First-principles data

Eu2FeH6 (Fm-3m), +0.5% biaxial strain in the (001) plane by PBEsol -> net magnetic moment 1.56 μB/atom
RhI2Br (C2/m) by r²SCAN + spin-orbit coupling -> valence spin splitting 0.00 meV, valence spin splitting coefficient α 0.00 eV Å, conduction spin splitting 0.00 meV, conduction spin splitting coefficient α 0.00 eV Å
La₅Ta₂O₁₂ (C2/m) by r²SCAN -> mean Bader charge (La) 2.16 e, mean Bader charge (Ta) 2.75 e, mean Bader charge (O) -1.36 e
PbHfCl₆ (P-31c) by r²SCAN shifted to the HSE06 gap + spin-orbit coupling -> refractive index at 589 nm (across c) 2.01, refractive index at 589 nm (along c) 1.90